When Ge₄SeTe₃ (Pm, No. 6) is calculated with HSE06 hybrid DFT, the volume of the conventional unit cell (8 atoms) is 213.0 Å³.
We ran PBE+D3(BJ) on CuAu-ordered Ga2AsSb (P-4m2) and found that its volume of the conventional unit cell (4 atoms) is 104.3 Å³.
We ran DFT (PBE) on ZrGa2-type TiAl₂ and found that its volume of the conventional unit cell is 191.6 Å³ and its number of atoms in the cell is 12.
When SnSi5Ge4 (Imm2) is calculated with GFN1-xTB (tight binding), the volume of the conventional unit cell is 475.7 Å³ and the number of formula units Z is 2.
We ran PET-MAD-S 1.6 (machine-learned potential) on post-perovskite magnesium metagermanate and found that its volume of the conventional unit cell is 182.3 Å³ and its number of atoms in the cell is 20.
When MgZnS₂ (Cm, No. 8) is calculated with MACE-MPA-0 (machine-learned potential), the volume of the conventional unit cell is 520.1 Å³ and the number of formula units Z is 6.
When Fe₇Co (Im3̄m, No. 229) is calculated with DFT (PBE), the volume of the conventional unit cell is 185.2 Å³ and the number of formula units Z is 2.
When CaSiF₆ (calcium fluosilicate) (R3̄, No. 148) is calculated with r2SCAN meta-GGA, the volume of the conventional unit cell (hexagonal axes) is 324.0 Å³ and the number of atoms in the cell is 24.
We ran PET-OMat-S (machine-learned potential) on PbGeNAs (P3m1, No. 156) and found that its volume of the conventional unit cell is 79.48 Å³ and its number of atoms in the cell is 4.
We ran r2SCAN meta-GGA on Nd₂ScSi₂ (P4/mbm, No. 127) and found that its volume of the conventional unit cell is 241.8 Å³ and its number of atoms in the cell is 10.
When Ni2Sb3As (Pm) is calculated with r2SCAN meta-GGA, the volume of the conventional unit cell is 119.3 Å³, the number of formula units Z is 1 and the volume per atom is 19.89 Å³.
We ran GFN1-xTB (tight binding) on PbSi₆C₇ (I4̄m2, No. 119) and found that its volume of the conventional unit cell is 335.5 Å³, its number of atoms in the cell is 28 and its volume per atom is 11.98 Å³.
When BaHfH₆ (R3̄m, No. 166) is calculated with DFT (PBE), the volume of the conventional unit cell (hexagonal axes) is 221.1 Å³ and the number of atoms in the cell is 24.
When CsRbCu₆Se₄ (Cm, No. 8) is calculated with DFT (PBEsol), the volume of the conventional unit cell is 489.1 Å³ and the number of formula units Z is 2.
When CsAcS2 (P63/mmc) is calculated with HSE06 hybrid DFT, the volume of the conventional unit cell is 279.6 Å³ and the number of formula units Z is 2.
We ran BEEF-vdW on ZrPt₈ (I4/mmm, No. 139) and found that its volume of the conventional unit cell (Z = 2) is 293.9 Å³.